[PET-OMat-S (machine-learned potential)] AuCs2Sb (space group Cmcm, no. 63): unit cell volume (16 atoms) = 700.7 Å³
[DFT-PBE] BBeFO2 (space group P21, no. 4): unit cell volume = 88.80 Å³, number of atoms in the cell = 10, volume per atom = 8.880 Å³
[PET-OMAD-S+D3(BJ) (machine-learned potential)] Sb3GaSe3STe2 (space group Cm): unit cell volume (Z = 2) = 504.3 Å³
[PET-OMAD-S (machine-learned potential)] Ba4GeMg4Pb3 (space group I4mm, no. 107): unit cell volume (24 atoms) = 763.5 Å³, volume per atom = 31.81 Å³
[DFT-HSE06] O6Ra2SnZr (space group Fm-3m, no. 225): unit cell volume (Z = 4) = 590.6 Å³
[DFT-r2SCAN] Ba4I2OPt (space group P2/m, no. 10): unit cell volume = 281.9 Å³, number of formula units Z = 1
[DFT-r2SCAN] Cu2ZnTiS2Se2 (space group Fmm2): unit cell volume (32 atoms) = 649.7 Å³
[PBE+rVV10L] B2 RuTa (space group Pm-3m, no. 221): unit cell volume (Z = 1) = 31.70 Å³
[MACE-MPA-0 (machine-learned potential)] O6Pb2SnZr (space group Pmm2, no. 25): unit cell volume = 147.3 Å³, number of formula units Z = 1
[r2SCAN+D3(BJ)] CdCl2 (space group R-3m): unit cell volume (hexagonal axes) = 222.1 Å³, number of formula units Z = 3
[rVV10] Sc2AlN3 (space group R3): unit cell volume (hexagonal axes, 36 atoms) = 461.9 Å³
[DFT-PBEsol] ScIr2In (space group Fm-3m): unit cell volume = 259.8 Å³, number of atoms in the cell = 16
[DFT-r2SCAN] Cs3SrCu2(SCN)7 (space group I-42m): unit cell volume = 2345 Å³, number of formula units Z = 4
[DFT-r2SCAN] GeLiRuSc (space group F-43m, no. 216): unit cell volume (16 atoms) = 237.9 Å³, volume per atom = 14.87 Å³
[PET-OMat-S (machine-learned potential)] Ge2Si (space group Imm2, no. 44): unit cell volume = 270.5 Å³, number of atoms in the cell = 12
[DFT-r2SCAN] CuIrPt6Si4 (space group P-42m, no. 111): unit cell volume (12 atoms) = 180.8 Å³